Computed values

| formula | symmetry | theory | result |
|---|---|---|---|
| Sc3Ir2 | P-3m1 | r2SCAN | absorption cross section per unit volume of a small sphere in water from 400 to 700 nm 14 μm²/μm³; absorption cross section per unit volume of a small sphere in water from 700 to 1350 nm 7.2 μm²/μm³ |
| ErAu2 | I4/mmm | optB86b-vdW | E_f -0.9 eV atom⁻¹ |